{"formula": "Pd6SnAs", "sg": "P4/mmm", "xc": "DFT (r2SCAN)", "interband ε2 (0.5 eV)": 44, "interband ε2 (0.75 eV)": 42, "interband ε2 (1 eV)": 42, "interband ε2 (1.25 eV)": 43, "interband ε2 (1.5 eV)": 36, "interband ε2 (2 eV)": 36}
{"formula": "Fe6Si", "sg": "R-3m", "xc": "DFT (r2SCAN)", "field gradient Vzz (Si) [×10²¹ V/m²]": -0.02}
{"formula": "Cd4Te3Se", "sg": "P-43m", "xc": "DFT (r2SCAN)", "band edge's slope at 300 K (valence edge at a fixed lattice) [meV/K]": 0.15, "band edge's zero point shift (valence edge at a fixed lattice) [meV]": 23, "band edge's shift at 300 K (valence edge at a fixed lattice) [meV]": 57}
{"formula": "Ba4InPu3O12", "sg": "P-1", "xc": "r2SCAN+U", "energy above hull [meV/atom]": 19, "density [g/cm³]": 8.08}
{"formula": "Ti5VSe10", "sg": "P-1", "xc": "DFT (r2SCAN)", "states at the Fermi level [per eV per atom]": 0.32}
{"formula": "Pd5Cu6Zn", "sg": "Immm", "xc": "DFT (r2SCAN)", "field gradient Vzz (Zn) [×10²¹ V/m²]": 3.85, "field gradient's asymmetry (Zn)": 0.27, "quadrupole coupling size (Zn) [MHz]": 11.4, "highest NQR line (Zn) [MHz]": 3.36}
{"formula": "Y2Rh3Si", "sg": "R-3m", "xc": "DFT (r2SCAN)", "electrons per atom (filled shells, Y 4d)": 2.0, "band centre from the Fermi level (filled shells, Y 4d) [eV]": -2.72, "electrons per atom (filled shells, Rh 4d)": 8.4, "band centre from the Fermi level (filled shells, Rh 4d) [eV]": -2.70, "electrons per atom (filled shells, Si 3p)": 2.8, "band centre from the Fermi level (filled shells, Si 3p) [eV]": -3.84}
{"formula": "PbSnTe2", "sg": "R3m", "case": "(10-14) surface, ending in Te over Pb, from the bulk band edges", "xc": "hybrid DFT (HSE06)", "surface ionization energy [eV]": 4.03}
{"formula": "TiP2O7", "sg": "Pc", "case": "start: r²SCAN", "xc": "G0W0 from r2SCAN", "least direct gap by G0W0 from r2SCAN [eV]": 6.49, "excess of the least direct gap over the band gap by G0W0 from r2SCAN [eV]": 0.02}
{"formula": "K4P3", "sg": "Cmcm", "xc": "r2SCAN + spin-orbit coupling", "remark": "The undoped crystal's own electrons and holes change the coefficient by 10 μV/K or more up to 10²¹ per cm³ at 300 K, up to 10²¹ at 600 K and up to 10²¹ at 900 K, and the second set's often at heavier doping and lower temperature too. Those values, of which some even have their sign reversed, hang on the overlap, and on giving electrons and holes the same relaxation time. r2SCAN can close a real gap. HSE06 gives these bands no gap", "undoped Seebeck coefficient (900 K) [μV/K]": 3}
{"formula": "KNaV2O6", "sg": "C2/c", "case": "at 300 K", "xc": "DFT (r2SCAN)", "frequency below which heat is carried in 100 nm grains (50%) [cm-1]": 77, "frequency below which heat is carried in 100 nm grains (90%) [cm-1]": 766}
{"formula": "HfMnAu4", "sg": "C2/m", "xc": "HISS", "volume [Å³ per atom]": 17.9}
{"formula": "LaZnGa3", "sg": "P-1", "xc": "DFT (r2SCAN)", "density of states within about 0.4 eV of the Fermi level [states/eV per atom]": 0.298}
{"formula": "CdAs2O6", "sg": "P-31m", "xc": "DFT (r2SCAN)", "bulk modulus [GPa]": 152}
{"formula": "BaSrIr2N2", "sg": "P-4m2", "xc": "DFT (r2SCAN)", "absorption of a small sphere in water (400 to 700 nm) [μm²/μm³]": 27, "absorption of a small sphere in water (700 to 1350 nm) [μm²/μm³]": 5.3}
{"formula": "Co6InN3", "sg": "Cm", "xc": "DFT (r2SCAN)", "energy of formation [eV per atom]": 0.20}
{"formula": "MoSi2(110)/monolayer WS2 junction", "xc": "r2SCAN+rVV10", "unrelaxed work of separation [J/m²]": 0.593, "spacing [Å]": 2.85, "work function of the contact [eV]": 4.192, "change of vacuum level on adding the sheet [eV]": 0.087}
{"formula": "Cr2SnTeO8", "sg": "Cmmm", "case": "(010) surface, terminated by 2 O over Cr2SnTeO4", "xc": "r2SCAN+U", "moment within spheres of topmost atoms (Cr) [μB]": 2.38}
{"formula": "ordered ZnTe0.5Se0.5", "sg": "I-42d", "xc": "r2SCAN+rVV10", "mean linear thermal expansion (1000 K) [ppm/K]": 8.2, "mean linear thermal expansion (1300 K) [ppm/K]": 8.2}
{"formula": "hcp Zn", "xc": "BLYP", "remark": "it relaxed far from the starting structure", "elastic constant C66 [GPa]": 47.8, "experiment": "C66 63 GPa (single crystal)"}
{"formula": "Y2InNpO8", "sg": "Cmmm", "xc": "r2SCAN shifted to the HSE06 gap + spin-orbit coupling", "refractive index at long wavelengths": 2.09, "electronic permittivity": 4.36, "refractive index at 589 nm": 2.18, "birefringence at long wavelengths": 0.149, "birefringence at 589 nm": 0.166, "onset of direct absorption at 1 per μm [eV]": 2.68}
{"formula": "Na2ScSbSe4", "sg": "P2/m", "xc": "DFT (PBEsol)", "bulk modulus [GPa]": 43}
{"formula": "Tl2HgGeCl6", "sg": "P-1", "xc": "r2SCAN+rVV10", "energy above hull [meV/atom]": 64, "cohesive energy [eV/atom]": 2.75, "density [g/cm³]": 5.45, "formation energy with spin-orbit coupling [eV/atom]": -0.973}
{"formula": "Mg14CrBi", "sg": "Amm2", "xc": "DFT (r2SCAN)", "largest spin moment within a sphere [μB]": 4.15}
{"formula": "Mn2CoPo3", "sg": "P6_3/mcm", "xc": "r2SCAN with spin-orbit coupling in second variation", "orbital moment of the most magnetic atom in r2SCAN [μB]": 0.057}
{"formula": "melt-quenched amorphous titanium hafnium niobium oxide (Hf/(Ti+Hf+Nb) = 0.23, Nb/(Ti+Hf+Nb) = 0.12)", "xc": "DFT (r2SCAN)", "remark": "a learned potential made the glass", "static dielectric constant": 28.702}
{"formula": "Ba5Si8O21", "sg": "C2/c", "case": "p-type transport", "xc": "hybrid DFT (HSE06)", "remark": "The holes are so heavy that they may hop rather than move in bands, which the calculation assumes", "highest power factor over relaxation time (300 K) [×10¹⁰ W/(m K² s)]": 0.41, "highest power factor over relaxation time (600 K) [×10¹⁰ W/(m K² s)]": 0.61, "highest power factor over relaxation time (900 K) [×10¹⁰ W/(m K² s)]": 0.85}
{"formula": "C9H17NO4", "sg": "P2_1", "xc": "r2SCAN+rVV10", "field gradient Vzz (N) [×10²¹ V/m²]": -9.39, "field gradient's asymmetry (N)": 0.02, "quadrupole coupling size (N) [MHz]": 4.64, "highest NQR line (N) [MHz]": 3.50}
{"formula": "Ba2CaIn2O6", "sg": "I4/mmm", "xc": "r2SCAN + spin-orbit coupling", "undoped conductivity over relaxation time (a, 900 K) [×10¹⁸ per Ω m s]": 0.00071, "undoped conductivity over relaxation time (c, 900 K) [×10¹⁸ per Ω m s]": 0.00013}
{"formula": "Sc6NiGa5", "sg": "Cmmm", "xc": "DFT (r2SCAN)", "site moments (Ni) [μB]": 0.62}
{"formula": "Sr2CuPdO4", "sg": "P4/mmm", "xc": "r2SCAN+U", "energy above hull [meV/atom]": 39, "density [g/cm³]": 6.23}
{"formula": "Mg2CdZnO4", "sg": "I-42m", "case": "+2.4% biaxial strain in the (001) plane, other dimensions held", "xc": "DFT (PBEsol)", "lowest optical phonon at the zone centre (negative if imaginary) [cm⁻¹]": 120.9}